Q: What does r²SCAN+SOC give for Li2B2Se5 (space group C2/c)?
A: The carrier concentration n = p in the undoped material at 900 K is 1e+15 cm^-3.

Task: estimate the HSE06+SOC result for AuP (space group Imma).
Answer: carrier concentration n = p in the undoped material at 900 K 7.6e+16 cm^-3

Task: estimate the r²SCAN+SOC result for ZrP₂S₆ (space group P4₂/m).
Answer: carrier concentration n = p in the undoped material at 900 K 1.6e+15 cm^-3

Q: What does HSE06+SOC give for Pd₂BaS₄ (space group P2₁/m)?
A: The carrier concentration n = p in the undoped material at 900 K is 3.9e+15 cm^-3.

Task: estimate the r²SCAN+SOC result for HfLa₂N₂S₂ (space group I4/mmm) (remark: The undoped crystal's own electrons and holes change the coefficient by 10 μV/K or more up to 10¹⁸ per cm³ at 900 K, and the second set's often at heavier doping and lower temperature too. Those values hang on the gap, and on giving electrons and holes the same relaxation time. r2SCAN usually makes a gap too narrow. HSE06 gives these bands a gap of 1.62 eV).
Answer: carrier concentration n = p in the undoped material at 600 K 2.2e+15 cm^-3 and carrier concentration n = p in the undoped material at 900 K 1.3e+17 cm^-3

Task: estimate the r²SCAN+SOC result for AlCuGeSe₄ (space group I-4) (remark: The undoped crystal's own electrons and holes change the coefficient by 10 μV/K or more up to 10¹⁸ per cm³ at 900 K, and the second set's often at heavier doping and lower temperature too. Those values hang on the gap, and on giving electrons and holes the same relaxation time. r2SCAN usually makes a gap too narrow. HSE06 gives these bands a gap of 1.95 eV).
Answer: carrier concentration n = p in the undoped material at 600 K 4.7e+14 cm^-3 and carrier concentration n = p in the undoped material at 900 K 8.4e+16 cm^-3

Task: estimate the HSE06+SOC result for CuIn5Se4S4 (space group P-42m).
Answer: carrier concentration n = p in the undoped material at 900 K 2.1e+16 cm^-3

Q: What does r²SCAN+SOC give for BiGeTe3 (space group C2/m) (remark: The undoped crystal's own electrons and holes change the coefficient by 10 μV/K or more up to 10²⁰ per cm³ at 300 K, up to 10²¹ at 600 K and up to 10²¹ at 900 K, and the second set's often at heavier doping and lower temperature too. Those values, of which some even have their sign reversed, hang on the overlap, and on giving electrons and holes the same relaxation time. r2SCAN can close a real gap. HSE06 gives these bands no gap)?
A: The carrier concentration n = p in the undoped material at 600 K is 1.3e+20 cm^-3 and the carrier concentration n = p in the undoped material at 900 K is 2.4e+20 cm^-3.